Computed values

[r2SCAN] strontium rhodium silver phosphide (SrRhAgP) (P4/nmm): width of the hyperbolic frequency range = 0.00 eV, mean ε2 over 800–2500 nm (interband only, no Drude term) = 30
[full matrix elements in PBEsol, on HSE06's bands] magnesium cadmium selenide (MgCdSe₂) (P-4m2): full-matrix-element electron mobility = 370 cm²/Vs